{"compound": "SeTe2Y4", "space_group": "R-3m", "method": "r²SCAN", "remark": "the magnetic order is undecided", "largest local moment [Bohr magnetons]": 0.25, "magnetic polarization J [T]": 0.08, "Fermi-level spin polarization magnitude [%]": 46, "magnetic energy difference ΔE = E_other − EFM (lowest-energy other order) [meV per magnetic atom]": 1}